Computed values

compound	space group	method	remark	result
Sn2Pd2Sc	Pmmn	r2SCAN+rVV10	-	unit cell volume 200.2 Å³; number of formula units Z 2; volume per atom 20.02 Å³
Na4FeO2F3	C2/m	r2SCAN+U	-	unit cell volume 458.0 Å³; number of atoms in the cell 40
La2Ca3Sb3O14	C2/m	r2SCAN meta-GGA	-	unit cell volume 602.8 Å³; number of formula units Z 2
NbMoSe4	P-6m2	PBE+D3(BJ)	-	unit cell volume (Z = 1) 122.3 Å³; volume per atom 20.39 Å³
β-ZnP2	-	HSE06 hybrid DFT	-	unit cell volume 479.5 Å³; number of atoms in the cell 24; volume per atom 19.98 Å³
PbZn2CdSSe3	Pmm2	r2SCAN meta-GGA	-	unit cell volume (8 atoms) 215.6 Å³; volume per atom 26.95 Å³
CuNCO	P21/m	r2SCAN+D3(BJ)	-	unit cell volume (8 atoms) 102.2 Å³
La4Si2O8NF	P21	r2SCAN meta-GGA	-	unit cell volume 480.6 Å³; number of formula units Z 2
MoYN2	P4/mmm	r2SCAN meta-GGA	-	unit cell volume 51.32 Å³; number of formula units Z 1; volume per atom 12.83 Å³
LiH3SO	C2/m	r2SCAN+D3(BJ)	-	unit cell volume 268.6 Å³; number of formula units Z 4
Sn3CSi8	Cm	DFT (PBEsol)	-	unit cell volume 504.3 Å³; number of formula units Z 2
Cu3Ni9O	P-31m	r2SCAN meta-GGA	-	unit cell volume 275.3 Å³; number of formula units Z 2; volume per atom 10.59 Å³
NiTi4InSe8	F-43m	vdW-DF2	doubtful	unit cell volume (56 atoms) 1346 Å³; volume per atom 24.04 Å³
Pd3Cu2O8	Cmmm	r2SCAN+U	-	unit cell volume (Z = 6) 848.6 Å³
K2Na4O6	Pbca	r2SCAN+rVV10	-	unit cell volume 694.6 Å³; number of atoms in the cell 48
Ag	Fm-3m	revPBE	-	unit cell volume 72.91 Å³; number of atoms in the cell 4; volume per atom 18.23 Å³
PdNpAs	P63/mmc	r2SCAN meta-GGA	-	unit cell volume (Z = 2) 126.5 Å³
In3LuO6	R32	r2SCAN meta-GGA	-	unit cell volume (hexagonal axes) 1561 Å³; number of atoms in the cell 120; volume per atom 13.01 Å³
SnSiGe2	Pmn21	MACE-MPA-0 (machine-learned potential)	-	unit cell volume 200.2 Å³; number of formula units Z 2
ThOTe	P4/nmm	r2SCAN+rVV10	-	unit cell volume 130.3 Å³; number of formula units Z 2
La4Co5Ru	C2/m	DFT (PBEsol)	-	unit cell volume 372.2 Å³; number of formula units Z 2; volume per atom 18.61 Å³
Ru2MgTlO8	C2/m	r2SCAN meta-GGA	-	unit cell volume 392.2 Å³; number of atoms in the cell 24
Al2In4N4AsP	Cm	DFT-LDA	-	unit cell volume (Z = 2) 401.9 Å³; volume per atom 16.75 Å³
BeY2O4	Pnma	HSE06 hybrid DFT	-	unit cell volume 362.9 Å³; number of formula units Z 4
AgYSSe	R-3m	HSE06 hybrid DFT	-	unit cell volume (hexagonal axes, Z = 6) 559.7 Å³
Ca4Rh7As6	Im-3m	r2SCAN meta-GGA	-	unit cell volume 580.7 Å³; number of atoms in the cell 34
Al3Ga4N3As4	Imm2	r2SCAN meta-GGA	-	unit cell volume (Z = 2) 474.9 Å³
Cu3Au-type PtCu3	-	DFT (PBEsol)	-	unit cell volume (4 atoms) 49.32 Å³
YSr	Cmmm	r2SCAN meta-GGA	-	unit cell volume (Z = 2) 163.9 Å³; volume per atom 40.98 Å³
SnSr2Se3F2	Pnma	r2SCAN meta-GGA	-	unit cell volume (Z = 4) 735.7 Å³
Mg2Fe3Si3N8	P-4	r2SCAN meta-GGA	-	unit cell volume (Z = 1) 170.7 Å³
TaS2	R-3m	r2SCAN+rVV10	-	unit cell volume (hexagonal axes) 354.6 Å³; number of atoms in the cell 18